Computed values

Q: What does HSE give for Al2SnO5 (space group No. 15)?
A: The computed Eg is 5.17 eV.

Q: What does HSE give for Y4Al5Zn (space group No. 38) (+1% axial strain along [100] at fixed cross-section)?
A: The computed Eg is 0.00 eV.